Computed values

Formula & Space group & Theory & Result \\
\hline
HfMg2Sb4Zr & P2/m, #10 & DFT-PBEsol & volume of the conventional unit cell (8 atoms) 199.2 Å³ \\
Ag6BiS4SbSe4 & P1, #1 & DFT-PBEsol & volume of the conventional unit cell (Z = 1) 403.8 Å³ \\